Calculated properties

[r2SCAN] Ba3In2(PO4)4 (P2_1/c), 300 K: lattice heat conductivity = 1.4 W/m·K, lattice thermal conductivity without isotope scattering = 1.5 W/m·K, lattice contribution to the thermal conductivity with 100 nm grains = 1.2 W/m·K, phonon thermal diffusivity Dph = 0.72 mm²/s, constant-volume volumetric heat capacity ρc_v = 2.02 MJ/(m³ K), mode-heat-capacity-weighted average anharmonic linewidth as a percentage of frequency = 2.8
[r²SCAN+rVV10] ordered SnSe0.5S1.5 (Cm), 300 K: κL along a = 3.9 W/m·K, lattice contribution to the b-axis thermal conductivity = 11 W/m·K, lattice thermal conductivity along the c axis = 12 W/m·K
[r²SCAN+U] Ba3Mn2ScO9 (barium manganese scandium oxide) (P6_3/mmc), 600 K: lattice heat conductivity = 2.1 W/m·K, lattice thermal conductivity without isotope scattering = 2.1 W/m·K, lattice contribution to the thermal conductivity with 100 nm grains = 1.7 W/m·K, phonon thermal diffusivity Dph = 0.70 mm²/s, constant-volume volumetric heat capacity ρc_v = 2.95 MJ/(m³ K), mode-heat-capacity-weighted average anharmonic linewidth as a percentage of frequency = 4.7
[r²SCAN+rVV10] Sr4AsPBr2 (P2/m), at 600 K: κL along a = 1.1 W/m·K, lattice contribution to the b-axis thermal conductivity = 1.1 W/m·K, lattice thermal conductivity along the c axis = 0.73 W/m·K
[r2SCAN] copper(II) molybdate (P-1), 600 K: κL along a = 1.9 W/m·K, lattice contribution to the b-axis thermal conductivity = 3.3 W/m·K, lattice thermal conductivity along the c axis = 2.6 W/m·K
[r²SCAN+rVV10] AgGaGeSe4 (I-4), 300 K: lattice heat conductivity = 2.4 W/m·K, lattice thermal conductivity without isotope scattering = 2.4 W/m·K, lattice contribution to the thermal conductivity with 100 nm grains = 1.4 W/m·K, phonon thermal diffusivity Dph = 1.5 mm²/s, constant-volume volumetric heat capacity ρc_v = 1.58 MJ/(m³ K), mode-heat-capacity-weighted average anharmonic linewidth as a percentage of frequency = 1.8